With r2SCAN meta-GGA, we obtain for PdAg₄Au₅ intermetallic (space group P4/mmm, #123) an optical reflectivity R at 450 nm of 45 %, an optical reflectivity R at 550 nm of 71 %, an optical reflectivity R at 633 nm of 76 % and an optical reflectivity R at 650 nm of 77 %. Calculations on NbRh₂ intermetallic (space group Cmcm, #63) (fixed WRh₂ cell) with SevenNet-0 (machine-learned potential) yield a lowest Γ-point phonon frequency excluding acoustic modes (imaginary reported as negative) of 77.71 cm-1. With r2SCAN meta-GGA, we obtain for the barium calcium germanide BaCa₄Ge₃ (space group P4/mmm, #123) a ⟨q_Bader⟩(Ba) of 1.18 e, a ⟨q_Bader⟩(Ca) of 1.30 e and a ⟨q_Bader⟩(Ge) of -2.13 e. With r2SCAN meta-GGA, we obtain for a random alloy of Ni0.75Nb2.25P (space group I-4) an atomic volume of 15.2 Å³/atom.